First-principles data

Q: What does r²SCAN give for ScLa3Ge3 (Cmce)?
A: The N(EF) is 0.38 per eV per atom.

Task: estimate the r²SCAN result for VO2 (vanadium dioxide) (Pbca).
Answer: N(EF) 0.069 per eV per atom